DFT results

Within DFT-r2SCAN, Gd₅Po₂O₁₀Cl₃ (C2/m, monoclinic) is found to have an average partial charge on gadolinium by Bader partitioning of 2.18 e, an average partial charge on polonium by Bader partitioning of 2.29 e, an average partial charge on oxygen by Bader partitioning of -1.31 e and an average partial charge on chlorine by Bader partitioning of -0.78 e.
C₄H₂O₄N₂ (P2₁/c, monoclinic) was studied in r2SCAN+rVV10, where its average partial charge on carbon by Bader partitioning equals 1.58 e, its average partial charge on hydrogen by Bader partitioning equals 0.53 e, its average partial charge on oxygen by Bader partitioning equals -1.18 e and its average partial charge on nitrogen by Bader partitioning equals -1.33 e.
PdNi₄La₂Si₃ (P4̄m2, tetragonal) was studied in DFT-r2SCAN, where its average partial charge on lanthanum by Bader partitioning equals 1.55 e, its average partial charge on nickel by Bader partitioning equals -0.50 e, its average partial charge on palladium by Bader partitioning equals -0.58 e and its average partial charge on silicon by Bader partitioning equals -0.18 e.
Os₂Na₂O₇ (Imma, orthorhombic) was studied in DFT-r2SCAN, where its average partial charge on sodium by Bader partitioning equals 0.90 e, its average partial charge on osmium by Bader partitioning equals 2.62 e and its average partial charge on oxygen by Bader partitioning equals -1.01 e.
Within DFT-r2SCAN, Mg3TeO6 (R-3) is found to have an average partial charge on magnesium by Bader partitioning of 1.77 e, an average partial charge on tellurium by Bader partitioning of 3.46 e and an average partial charge on oxygen by Bader partitioning of -1.46 e.
Within DFT-r2SCAN, SnAuAg₅ (C2/c, monoclinic) is found to have an average partial charge on silver by Bader partitioning of 0.01 e, an average partial charge on gold by Bader partitioning of -0.41 e and an average partial charge on tin by Bader partitioning of 0.36 e.
PdRhSrGe₂ (P4/nmm, tetragonal) was studied in DFT-r2SCAN, where its average partial charge on strontium by Bader partitioning equals 1.41 e, its average partial charge on rhodium by Bader partitioning equals -0.61 e, its average partial charge on palladium by Bader partitioning equals -0.82 e and its average partial charge on germanium by Bader partitioning equals 0.01 e.
K2GdF6 (P-62m) was studied in DFT-r2SCAN, where its average partial charge on potassium by Bader partitioning equals 0.90 e, its average partial charge on gadolinium by Bader partitioning equals 2.36 e and its average partial charge on fluorine by Bader partitioning equals -0.69 e.
Within DFT-r2SCAN, Ir₂NbTaSr (I4̄m2, tetragonal) is found to have an average partial charge on strontium by Bader partitioning of 1.35 e, an average partial charge on tantalum by Bader partitioning of 1.22 e, an average partial charge on niobium by Bader partitioning of 1.18 e and an average partial charge on iridium by Bader partitioning of -1.88 e.
W₂Ti₄Ge₃C₃ (C2/c, monoclinic) was studied in DFT-r2SCAN, where its average partial charge on titanium by Bader partitioning equals 1.52 e, its average partial charge on tungsten by Bader partitioning equals 1.03 e, its average partial charge on germanium by Bader partitioning equals -0.86 e and its average partial charge on carbon by Bader partitioning equals -1.86 e.
Ni₂Sc₃Y (Pmc2₁, orthorhombic) was studied in DFT-r2SCAN, where its average partial charge on yttrium by Bader partitioning equals 1.36 e, its average partial charge on scandium by Bader partitioning equals 1.24 e and its average partial charge on nickel by Bader partitioning equals -2.54 e.
Within DFT-r2SCAN, V₃LaO₉ (C222₁, orthorhombic) is found to have an average partial charge on lanthanum by Bader partitioning of 2.32 e, an average partial charge on vanadium by Bader partitioning of 2.29 e and an average partial charge on oxygen by Bader partitioning of -1.02 e.
Within DFT-r2SCAN, Au₃Ba (R3̄m, rhombohedral) is found to have an average partial charge on barium by Bader partitioning of 1.40 e and an average partial charge on gold by Bader partitioning of -0.47 e.
Hf2Ta4Ga3C3 (C2/c) was studied in DFT-r2SCAN, where its average partial charge on hafnium by Bader partitioning equals 1.66 e, its average partial charge on tantalum by Bader partitioning equals 1.33 e, its average partial charge on gallium by Bader partitioning equals -0.82 e and its average partial charge on carbon by Bader partitioning equals -2.07 e.
Within r2SCAN+rVV10, AgRb₆Cl₅ (C2/m, monoclinic) is found to have an average partial charge on rubidium by Bader partitioning of 0.83 e, an average partial charge on silver by Bader partitioning of -0.70 e and an average partial charge on chlorine by Bader partitioning of -0.86 e.
Within DFT-r2SCAN, Co₈Mo (I4/mmm, tetragonal) is found to have an average partial charge on molybdenum by Bader partitioning of 0.51 e and an average partial charge on cobalt by Bader partitioning of -0.06 e.